Simulation summary

Calculations on BiSb<sub>3</sub>S<sub>4</sub>Te<sub>2</sub> (Pm) with r2SCAN+D3(BJ) (remark: doubtful: the cell and its end members may not have kept one structure) yield an energy of mixing from Bi2S2Te and Sb2S2Te in the R-3m structure of -9.203 meV/atom.